DFT results

When HfS3 (P21/m, No. 11) is calculated with r2SCAN+rVV10 and r2SCAN, the electron Fröhlich parameter α_e is 0.759, the conduction-band polaron binding energy is 26 meV, the electron polaron mass is 0.82 m₀ and the mean polar LO phonon energy is 34 meV.
When Sr5Sn2P6 (Pbam, No. 55) is calculated with r2SCAN+rVV10 and r2SCAN, the electron Fröhlich parameter α_e is 0.539, the conduction-band polaron binding energy is 17 meV, the electron polaron mass is 0.24 m₀, the Fröhlich polaron coupling constant for holes is 1.04 and the hole-polaron binding energy E_b is 32 meV.
When Mg3(AsO4)2 (P21/c, No. 14) is calculated with DFT (r2SCAN), the electron Fröhlich parameter α_e is 1.93, the conduction-band polaron binding energy is 145 meV, the electron polaron mass is 0.67 m₀ and the mean polar LO phonon energy is 73 meV.